Task: estimate the HSE03 result for In4AlSbP4 (Imm2).
Answer: unit cell volume (20 atoms) 526.4 Å³